Calculated properties

Task: estimate the PBE result for B2 CoFe in Pm-3m.
Answer: magnetic moment 4.49 μB per formula unit

Q: What does PBE give for Na2CO3 in C2/m?
A: The net moment per formula unit is 0.00 μB.

Task: estimate the r²SCAN+rVV10 result for Cs2AsTe3 in P21/c.
Answer: magnetic moment 0.00 μB per formula unit

Q: What does r²SCAN+rVV10 give for InSnI₃ in R-3?
A: The magnetic moment is 0.00 μB/formula unit.

Q: What does r2SCAN give for MgTaN2 in I41/amd?
A: The magnetic moment per formula unit is 0.00 μB.

Q: What does r2SCAN give for Li₄Np₃S₈ in R-3m?
A: The magnetic moment is 0.00 μB per formula unit.

Task: estimate the r²SCAN+U+rVV10 result for CuAs₂F₈ in C2/m.
Answer: net moment per formula unit 0.00 μB

Q: What does PBEsol give for La₃Sb₂Se₃ in P4/nmm?
A: The total magnetic moment per formula unit is 0.00 μB.

Task: estimate the BEEF-vdW result for V₂Te₃ in R-3 (remark: not the ground state).
Answer: total spin moment 4.05 μB/formula unit

Q: What does r2SCAN give for PrIr₃B₂ in P6/mmm (remark: 4f moments left out)?
A: The net moment per formula unit is 0.00 μB.

Task: estimate the r2SCAN result for Sr₄CaTi₄VN₁₀ in P2₁/m.
Answer: net moment 0.00 μB/formula unit

Q: What does r2SCAN give for KHgScO₃ in P-1?
A: The net moment is 0.00 μB/formula unit.

Task: estimate the HSE06 result for LaVNiP₂ in I-4m2.
Answer: net magnetic moment 1.98 μB per formula unit

Q: What does PBEsol give for Li₄FeN₂ in Immm?
A: The net moment per formula unit is 0.99 μB.

Task: estimate the r²SCAN+rVV10 result for LaIrGe in P4/nmm.
Answer: total magnetization 0.00 μB per formula unit

Task: estimate the r2SCAN result for Na₂PdC₂ in P-3m1.
Answer: total magnetic moment 0.00 μB per formula unit